Simulation summary

| Compound | Space group | System | Method | Remark | Result |
|---|---|---|---|---|---|
| ZnTe | - | point defect O_Te, defect formation energy minimized over growth conditions | r2SCAN+rVV10 with HSE06 band edges | - | formation energy (charge 0, Fermi level at VBM) 1.78 eV; formation energy (charge -1, Fermi level at VBM) 3.46 eV; formation energy (charge -2, Fermi level at VBM) 5.64 eV; formation energy (charge -3, Fermi level at VBM) 8.59 eV |
| α-SnSe | Pnma | Sb on Sn's site, in the growth that favours it most | r2SCAN+rVV10 with HSE06 band edges | further charges may be stable | formation energy (charge +1, Fermi level at VBM) -0.25 eV; formation energy (charge 0, Fermi level at VBM) 0.79 eV |
| CuZnGaSe₃ | Cm, #8 | point defect Si_Ga, defect formation energy minimized over growth conditions | r2SCAN with HSE06 band edges | - | formation energy (charge +1, Fermi level at VBM) 0.10 eV; formation energy (charge 0, Fermi level at VBM) 1.27 eV; formation energy (charge -1, Fermi level at VBM) 2.76 eV |
| InGa₂Sb₃ | Cc, #9 | point defect Sb_In, defect formation energy minimized over growth conditions | r2SCAN+rVV10 with HSE06 band edges | further charges may be stable | formation energy (charge +2, Fermi level at VBM) 0.90 eV; formation energy (charge +1, Fermi level at VBM) 1.14 eV |
| Na₂Se₃ | Pnma, #62 | point defect O_Se, 4c site at fractional coordinates (0.25, 0.25, 0.84), growth optimized for forming this defect | r2SCAN with HSE06 band edges | further charges may be stable | formation energy (charge +1, Fermi level at VBM) 0.85 eV; formation energy (charge 0, Fermi level at VBM) 1.11 eV |
| CaGaO(BO₃) | Ccc2, #37 | point defect V_B, defect formation energy minimized over growth conditions | r2SCAN with HSE06 band edges | - | formation energy (charge +3, Fermi level at VBM) 1.14 eV; formation energy (charge +2, Fermi level at VBM) 0.68 eV; formation energy (charge +1, Fermi level at VBM) 1.90 eV; formation energy (charge 0, Fermi level at VBM) 4.43 eV; formation energy (charge -1, Fermi level at VBM) 7.48 eV; formation energy (charge -2, Fermi level at VBM) 11.27 eV |
| BiZn₂VO₆ | P1̄, #2 | point defect Tb_Bi, defect formation energy minimized over growth conditions | r2SCAN with HSE06 band edges | - | formation energy (charge +2, Fermi level at VBM) 0.29 eV; formation energy (charge +1, Fermi level at VBM) 0.26 eV; formation energy (charge 0, Fermi level at VBM) 1.10 eV |
| BeCN₂ | I4̄2d, #122 | point defect Beᵢ, at the chemical potentials of the host's decomposition phases | r2SCAN with HSE06 band edges | - | formation energy (charge +2, Fermi level at VBM) -2.60 eV; formation energy (charge +1, Fermi level at VBM) 0.67 eV |